Calculated properties

Formula, Space group, Case, experiment, Theory, Theoretical energy band gap [eV]
V-Ni compound V5Ni, Cmmm, -, -, rev-vdW-DF2, 0.0
Li4PuO5, I4/m, -, -, r²SCAN+U, 1.5
C10H8N2S2, P21/c, at 1.5 GPa, -, HSE06+D3, 3.5
SiTe, Cmc21, -3% biaxial (010) strain at constant perpendicular cell length, "unstrained SiTe (amorphous): optical gap = 1.24 eV (mobility edge to mobility edge transition, pump-probe reflectivity)", evGW@r²SCAN, 1.1